First-principles data

| formula | space group | case | method | remark | result |
|---|---|---|---|---|---|
| monoclinic SrCuSbOSe2 | P21/m | copper vacancy (V(Cu)), in the growth that favours it most | r2SCAN with HSE06 band edges | - | E_form (E_F at midgap) -0.19 eV |
| orthorhombic Ti3VO8 | C222 | - | r2SCAN+U | - | mean Ti Bader volume 6.9 Å3; mean V Bader volume 6.9 Å3; mean O Bader volume 13.7 Å3 |
| orthorhombic IrSb2 | Pnnm | - | r2SCAN meta-GGA | - | incompressibility 127 GPa |
| tetragonal RbAlF4 (rubidium tetrafluoroaluminate) | P4/mmm | free holes | r2SCAN with spin–orbit coupling | The holes are so heavy that they may hop rather than move in bands, which the calculation assumes | 300 K Seebeck coefficient when doped to 1e+18 carriers per cubic centimeter 801 μV K⁻¹; 300 K Seebeck coefficient when doped to 1e+19 carriers per cubic centimeter 602 μV K⁻¹; 300 K Seebeck coefficient when doped to 1e+20 carriers per cubic centimeter 405 μV K⁻¹; 300 K Seebeck coefficient when doped to 1e+21 carriers per cubic centimeter 214 μV K⁻¹ |
| amorphous Hf60La40 oxide | - | - | r2SCAN+rVV10 | a learned potential made the glass; this method failed its lab check; its conductivities tend to be low | thermal conductivity (Allen-Feldman, 600 K) 0.859 W/mK |
| melt-quenched amorphous Si0.64Y0.36O1.82 | - | - | HSE06 hybrid DFT | a learned potential made the glass | computed electronic gap counting tail states 5.92 eV |
| Im-3m Li(110) on Pnma SrTa2O6(101) | - | - | r2SCAN+rVV10 | this method failed a lab check: work of separation | ideal work of separation 1.31 J m-2 |
| cubic MgTiCu4 | F-43m | on the lattice of MgHfCu4 | HSE06 hybrid DFT | - | electronic density of states near the Fermi level (within about 0.2 eV) 0.421 states/eV per atom |
| tetragonal ordered Cd0.5Hg0.5Se | P-4m2 | 1 + 1 superlattice | Stillinger-Weber (force field) | - | incompressibility 53 GPa |
| monoclinic RbNaInF5 | C2/c | - | r2SCAN meta-GGA | - | effective hole mass parallel to a 9.2 mₑ; hole effective mass along the b axis 18 mₑ |
| monoclinic La2FeCo3 | Cm | - | r2SCAN meta-GGA | - | ΔE_f 0.09 eV/atom |
| BeZn4Se2Te3 | Cm | at 2 GPa | r2SCAN meta-GGA | - | lowest zone-centre optic mode frequency (negative when imaginary) 47.70 cm-1; mean clamped-ion dielectric constant 7.167; orientationally averaged refractive index in the long-wavelength limit 2.677 |
| orthorhombic Ca2SiS4 (calcium thiosilicate) | Pnma | - | r2SCAN meta-GGA | - | modulus of elasticity in shear 20.9 GPa; Young's modulus of elasticity 54.5 GPa; Poisson's ratio 0.30; ρ_calc 2.27 g/cm3; K 45.1 GPa; elastic anisotropy index Aᵁ 0.38 |
| MgAg4Ga | P4/mmm | - | r2SCAN meta-GGA | - | density of states at the Fermi energy 0.24 per eV per atom |
| orthorhombic Ni6Pd2Sn3Sb | Pmm2 | - | r2SCAN meta-GGA | - | electronic density of states near the Fermi level (within about 0.4 eV) 0.609 states/eV per atom |
| tetragonal PuCuPO | P4/nmm | - | r2SCAN meta-GGA | - | Pu atomic magnetic moment μ(Pu) 3.94 Bohr magnetons; Cu atomic magnetic moment μ(Cu) -0.08 Bohr magnetons; P atomic magnetic moment μ(P) -0.11 Bohr magnetons; O atomic magnetic moment μ(O) -0.05 Bohr magnetons |